At the r2SCAN level, Nb2Mo2GeSi7 [P4mm] shows a cell volume V (12 atoms) of 170.1 Å³. At the r2SCAN level, Zn2InO4 [P-1, #2] shows a cell volume V (Z = 8) of 726.9 Å³. According to r²SCAN+rVV10, NaBi3 [Cmmm, #65] has a cell volume V (16 atoms) of 511.7 Å³ and a volume per atom of 31.98 Å³. According to MACE-MPA-0 (machine-learned potential), MnCdSn2O6 [R3, #146] has a cell volume V (hexagonal axes) of 389.8 Å³ and a number of formula units Z of 3.